When Ba2Sr7 (space group P-31m) is calculated with r2SCAN, the V/N is 59.2 Å³/atom.
We ran r2SCAN shifted to the HSE06 gap on Ag2CuPdF6 (space group P21/c) and found that its n (λ = 589 nm, E at 49° to c) is 1.88, its refractive index n along [010] at λ = 589 nm is 1.91 and its RI at 589 nm (vibration direction 17° from a) is 1.92.
When SrNiIrAs2 (space group I-4m2) is calculated with r2SCAN, the partial DOS of Sr 4d states at E_F per eV and Sr atom is 0.45, the partial DOS of Ni 3d states at E_F per eV and Ni atom is 0.53, the partial DOS of Ir 5d states at E_F per eV and Ir atom is 0.68, the partial DOS of As 4s states at E_F per eV and As atom is 0.038 and the partial DOS of As 4p states at E_F per eV and As atom is 0.44.
We ran r2SCAN on Na2LiCoH6 (space group Fm-3m) and found that its bulk modulus K is 45 GPa.
When SrV2F12 (space group P-4m2) is calculated with r2SCAN, the powder SHG coefficient is 0.35 pm/V, the largest second-harmonic generation d coefficient for all-parallel polarisations is 0.48 pm/V and the Miller's delta is 0.154 pm/V.
We ran r2SCAN with HSE06 band edges on the sulfur vacancy (V_S) in Sr2ZnTiS5 (space group Cmc21) (4a (0, 0.28, 0.04), allowed μ_i giving the lowest defect ΔH_f) (remark: further charges may be stable; By its imaginary polar vibration the perfect crystal would distort at 0 K, and these numbers are for the undistorted form) and found that its formation energy at the VBM for charge state +2 is -1.19 eV and its formation energy at the VBM for charge state +1 is -0.28 eV.
When TlSrLaBr6 (space group P-31c) is calculated with r2SCAN+rVV10, the Br 4p orbital occupancy per atom is 5.5 and the Br 4p-band center vs. VBM (occupied states) is -1.62 eV.
When Ba2SrNSb (space group P4/mmm) is calculated with AM05 (remark: without LO-TO splitting), the maximum zone-center phonon frequency (no LO-TO splitting) is 137 cm^-1.
When orthorhombic ScSi(010)/cubic ScPd3(110) is calculated with r2SCAN+rVV10, the W_sep is 3.84 J/m², the closest atomic contact across the interface is 2.34 Å and the Φ(film) − Φ(substrate) is -1.82 eV.
When SiON glass (35.4 at.% Si, 52.3 at.% O and 12.3 at.% N) is calculated with r2SCAN+rVV10 (remark: a learned potential made the glass), the mass density is 2.47 g/cm3.
We ran r2SCAN+U on CuTcF7 (space group C2/c) and found that its E_f is -2.16 eV per atom.
When the (0 0 1) CrB-type YSi surface (outermost layer YSi, subsurface YSi) is calculated with r2SCAN, the half the trace of the surface stress tensor (tensile positive) is 2.2 N/m.
When Cr2Ni6Pd (space group C2/m) is calculated with r2SCAN, the elastic stiffness constant C46 is 1.9 GPa.
We ran r2SCAN on ScAg6Al6 (space group Immm) and found that its width of the hyperbolic frequency range is 0.00 eV and its average interband contribution to Im(ε) in the 800–2500 nm range is 55.
We ran r2SCAN on CaPd2Ge (space group Cmcm) and found that its worst-axis resistivity scaling figure of merit ρ_0 × λ is 57.7 ×10⁻¹⁶ Ω m².
When the (20-21) ZrFe3Si2 surface (space group P6/mmm) is calculated with r2SCAN, the electron work function is 4.16 eV.
We ran r2SCAN on an antimony substitutional on germanium (Sb_Ge) in Y3Al4Ge2 (space group P31m) (on 1 of 6 sublattice sites) and found that its mean density of states in a window of roughly ±0.4 eV centred on E_F is 0.393 states/eV per atom.
We ran r2SCAN on CuAg2Au8 (space group C2/m) and found that its nearest-neighbour bond length d(Cu–Au) is 2.81 Å, its Au–Au nearest-neighbor distance is 2.82 Å and its Ag–Ag nearest-neighbor distance is 2.89 Å.
When orthorhombic NiGe(101)/orthorhombic PbCl2(001) is calculated with r2SCAN+rVV10, the closest atomic contact across the interface is 2.25 Å and the interface dipole (ID) is 0.77 eV.
When SbTeAt (space group P3m1) is calculated with r2SCAN shifted to the HSE06 gap + SOC, the ordinary index n_o at 589 nm (E ⊥ c) is 4.04 and the refractive index along the c axis at 589 nm is 4.80.
When In6AlN6Sb (space group R3m) is calculated with rev-vdW-DF2 (remark: doubtful: it includes the strain energy of another functional's geometry), the E_f is -0.12 eV per atom.
We ran PET-OMat-S (machine-learned potential) on orthorhombic perovskite SrZrO3 (space group Pnma) (+1% equibiaxial strain in (001)) and found that its energy difference ΔE with respect to the unstrained lattice is 2.312 meV per atom and its ⟨σ_∥⟩ (tension positive) is 2.576 GPa.
When SiO2 (space group Cmc21) is calculated with r2SCAN, the E_f is -3.01 eV per atom. When SiO2 (alpha quartz, P3121) is measured, the formation enthalpy is -910.94 kJ/mol.
We ran r2SCAN with HSE06 band edges on interstitial Lu in Lu2WO6 (space group P2/c) and found that its E_ZPL (hole capture, initial charge +2) is 3.42 eV, its lattice relaxation energy for hole capture by the +2 charge state is 0.87 eV, its average phonon energy for hole capture in charge state +2 is 73 meV, its Huang–Rhys factor (lower bound) for hole capture in the +2 charge state is 11.9, its classical hole capture barrier from the configuration coordinate diagram (initial charge +2) is 1.87 eV and its luminescence peak if a centre of charge +2 captures a hole radiatively is 2.55 eV.
We ran r2SCAN + SOC on conduction electrons in RbCuO (space group I4/mmm) and found that its Seebeck coefficient (1e+18 cm⁻³ doping, 300 K) is -450 μV K⁻¹, its Seebeck coefficient (1e+19 cm⁻³ doping, 300 K) is -259 μV K⁻¹, its Seebeck coefficient (1e+20 cm⁻³ doping, 300 K) is -108 μV K⁻¹ and its Seebeck coefficient (1e+21 cm⁻³ doping, 300 K) is -30 μV K⁻¹.
When the (2 0 1) BaTi2Te4 surface (space group C2/m) is calculated with r2SCAN, the electron work function is 4.74 eV.
When a tin substitutional on arsenic (Sn_As) in orthorhombic SiAs2 (space group Pbam) (site multiplicity 4, Wyckoff letter h, frac. coords 0.1 0.61 0.5) is calculated with r2SCAN+rVV10 with HSE06 band edges, the unpaired-spin count for q = 0 is 1 and the unpaired-spin count for q = -1 is 0.00.
We ran PBE0 on an aluminum–vacancy defect pair (Al_Sn–V_O) in rutile SnO2 (space group P42/mnm) (remark: at or just beyond a band edge in HSE06) and found that its (+1/0) thermodynamic transition level above the valence band edge is 3.30 eV and its (+1/0) thermodynamic transition level below the conduction band edge is 0.25 eV.
When YIrAl (space group Pbcm) is calculated with r2SCAN, the EFG tensor eigenvalue V_zz for Y is 7.60 ×10²¹ V/m², the (V_xx − V_yy)/V_zz at the Y site is 0.46, the EFG tensor eigenvalue V_zz for Al is -2.45 ×10²¹ V/m², the (V_xx − V_yy)/V_zz at the Al site is 0.24, the Al quadrupolar coupling constant C_Q (absolute value) is 8.69 MHz and the maximum aluminum nuclear quadrupole resonance (NQR) frequency is 2.58 MHz.
When Y3GeTe2 (space group C2/m) is calculated with r2SCAN+rVV10, the N(E_F) including spin-orbit coupling is 0.33 per eV per atom.
We ran r2SCAN+U on CoAsO4 (space group Imma) and found that its As quadrupolar coupling constant C_Q (absolute value) is 80.5 MHz and its maximum arsenic nuclear quadrupole resonance (NQR) frequency is 41.6 MHz.
When SrIrIn (space group Pnma) is calculated with r2SCAN, the ρ is 9.189 g/cm3, the mean distance to the closest neighbouring atom is 2.906 Å, the cell parameter a is 7.619 Å, the b is 4.496 Å, the c lattice constant is 8.327 Å and the mean distance d_avg of the 9 nearest atoms from the Ir site is 3.031 Å.